DFT results

crystal & symmetry & theory & constant-volume heat capacity at 50 K [J/(mol K)] & constant-volume heat capacity at 100 K [J/(mol K)] & constant-volume heat capacity at 200 K [J/(mol K)] & constant-volume heat capacity at 298 K [J/(mol K)] & constant-volume heat capacity at 600 K [J/(mol K)] & constant-volume heat capacity at 1000 K [J/(mol K)] & lab value \\
\hline
BiB₃F₁₂ & P6₃/m, hexagonal & DFT (r2SCAN) & 78 & 147 & 227 & 278 & 352 & 379 & - \\
cesium octahydridotriborate (CsB3H8) & Cmcm, orthorhombic & DFT (r2SCAN) & 42 & 66 & 92 & 120 & 188 & 236 & - \\
VTi₂O₄ & Fdd2, orthorhombic & r²SCAN+U & 9.1 & 42.0 & 102.2 & 133.7 & 162.4 & 170.1 & - \\
calcium titanate-type magnesium aluminium oxide (MgAl2O4) & - & DFT (r2SCAN) & 4.2 & 25.2 & 80.5 & 116.9 & 156.1 & 167.3 & MgAl2O4 (spinel, Fd-3m): heat capacity 116 J/(mol K) (single crystal, 298 K) \\
RuPtSrO₆ & P312, trigonal & DFT (r2SCAN) & 33.3 & 76.5 & 138.6 & 173.7 & 208.8 & 218.7 & - \\
Zn2TeSe & P-4m2 & r²SCAN+rVV10 & 37.2 & 70.0 & 90.4 & 95.2 & 98.8 & 99.2 & - \\
HgAsP & R3m, rhombohedral & r²SCAN+rVV10 & 36.3 & 49.8 & 64.2 & 69.3 & 73.2 & 74.4 & - \\
ordered HfSe₀.₅S₁.₅ & P3̄m1, trigonal & r²SCAN+rVV10 & 19.2 & 41.1 & 62.1 & 68.7 & 73.2 & 74.1 & - \\
NiCr₃S₆O₂₄ & R3, rhombohedral & r²SCAN+U & 78 & 214 & 411 & 537 & 724 & 796 & - \\
Ti₄C₃N & R3̄m, rhombohedral & DFT (r2SCAN) & 4.8 & 33.6 & 97.6 & 137.6 & 180.0 & 192.0 & - \\
LaSeF & Pnma & r²SCAN+rVV10 & 26.1 & 49.2 & 65.4 & 70.2 & 73.5 & 74.4 & - \\
PtZn₂O₄ & Imma, orthorhombic & DFT (r2SCAN) & 21.0 & 54.6 & 105.0 & 133.7 & 162.4 & 170.1 & - \\
V₂Mg₂CuO₈ & P2₁/c, monoclinic & DFT (r2SCAN) & 22 & 84 & 183 & 235 & 294 & 312 & - \\
Y3O2F5 & Pnma & DFT (r2SCAN) & 30 & 93 & 175 & 209 & 238 & 245 & - \\
1T-zirconium disulphide (ZrS2) & - & r²SCAN+rVV10 & 14.4 & 36.3 & 59.7 & 67.5 & 72.9 & 74.1 & heat capacity 68.8 J/(mol K) (298 K) \\
AuSb₂H₄F₁₆ & P1̄, triclinic & r²SCAN+rVV10 & 115 & 221 & 345 & 412 & 497 & 531 & - \\
PrK₂Br₅ & Pnma, orthorhombic & r²SCAN+rVV10 & 107.2 & 165.6 & 189.6 & 195.2 & 198.4 & 199.2 & - \\
tellurium(IV) oxide (TeO2) & Fdd2, orthorhombic & DFT (r2SCAN) & 13.5 & 28.8 & 48.0 & 58.5 & 69.6 & 72.9 & TeO2 (P41212): heat capacity 15.89 cal/(mol K) (298 K) \\
MoZnF₆ & R3̄, rhombohedral & r²SCAN+U & 36.8 & 89.6 & 145.6 & 169.6 & 190.4 & 196.0 & - \\
C₂H₄LiNaO₅ & P1̄, triclinic & r²SCAN+rVV10 & 42 & 94 & 147 & 177 & 234 & 272 & - \\
NiCa₄O₆ & R3̄c, rhombohedral & r²SCAN+U & 19 & 78 & 173 & 218 & 257 & 268 & - \\
KNiCl3 & P63cm & r²SCAN+U & 45.0 & 85.0 & 111.5 & 118.5 & 123.0 & 124.0 & - \\
Tutton salt Tl₂Mn(SO₄)₂·6H₂O & - & r²SCAN+U+rVV10 & 127 & 217 & 335 & 418 & 561 & 642 & - \\
Pt₂NiSe₆ & C2/m, monoclinic & r²SCAN+rVV10 & 58.5 & 138.6 & 195.3 & 210.6 & 220.5 & 223.2 & - \\
Bi12FeO20 & I222 & r²SCAN+U & 221 & 396 & 597 & 693 & 785 & 808 & - \\
ordered Ba₀.₅Ca₀.₅N₂ & C2, monoclinic & DFT (r2SCAN) & 12.9 & 32.4 & 52.8 & 60.0 & 68.1 & 71.7 & - \\
Al₂CaTe₄ & P4/nbm, tetragonal & r²SCAN+rVV10 & 74.9 & 119.7 & 154.0 & 164.5 & 171.5 & 173.6 & - \\
Al₂CaGe₂O₈ & P3̄, trigonal & DFT (r2SCAN) & 31 & 91 & 174 & 225 & 289 & 311 & - \\
alpha-quartz-type ferric orthophosphate (FePO4) & P3₁21, trigonal & r²SCAN+U & 21.6 & 43.2 & 75.6 & 97.2 & 129.0 & 141.0 & - \\
MoSi2-type Ti2Pd & I4/mmm & DFT (r2SCAN) & 18.3 & 43.2 & 63.6 & 69.3 & 73.5 & 74.4 & - \\
K₂HI & Pnma, orthorhombic & r²SCAN+rVV10 & 46.0 & 65.2 & 78.0 & 86.0 & 95.2 & 98.0 & - \\
copper oxoselenite-II (Cu2O(SeO3)) & - & DFT (r2SCAN) & 24.5 & 60.2 & 108.5 & 134.4 & 161.7 & 169.4 & - \\